compound; space group; theory; result
AgCs2Cl7; I4/mmm, no. 139; r2SCAN meta-GGA; unit cell volume (20 atoms) 624.3 Å³
TiAs; P-6m2, no. 187; HSE06 hybrid DFT; "conventional cell volume (Z = 1) 34.59 Å³; volume per atom 17.30 Å³"
Al5Mg; C2/m, no. 12; r2SCAN meta-GGA; "unit-cell volume 202.5 Å³; number of atoms in the cell 12"
SnNa2TeO6; R3, no. 146; r2SCAN meta-GGA; "unit cell volume (hexagonal axes) 390.3 Å³; number of formula units Z 3"
In3N; Pm-3m; HSE06 hybrid DFT; unit cell volume (Z = 1) 106.0 Å³
Np2RbCs2O7; P-1, no. 2; r2SCAN+U; "unit cell volume 450.7 Å³; number of atoms in the cell 24"
Mn3OF4; C2/c, no. 15; r2SCAN+U; "conventional cell volume 411.5 Å³; number of atoms in the cell 32; volume per atom 12.86 Å³"
AlCuF4; P2_1/c, no. 14; r2SCAN meta-GGA; "unit cell volume (Z = 2) 152.2 Å³; volume per atom 12.68 Å³"